Calculated properties

compound  space group  theory  result
Nb2N  P-3m1  r2SCAN+rVV10  cell volume 40.80 Å³; number of formula units Z 1; volume per atom 13.60 Å³
orthorhombic KBa2Nb2MoO9  Cmcm  DFT (r2SCAN)  cell volume (Z = 4) 804.6 Å³
cubic thallium lead iodide  Pm-3m  DFT-PBE  unit-cell volume 254.5 Å³; number of formula units Z 1; volume per atom 50.90 Å³
tetragonal La-Ti-Pt-Ga compound LaTiPt2Ga  I-4m2  DFT (r2SCAN)  cell volume V (Z = 2) 199.6 Å³; volume per atom 19.96 Å³